First-principles data

Within DFT (r2SCAN), CaY2Ge4O12 (Cmme) is found to have an E_f of -2.6 eV per atom.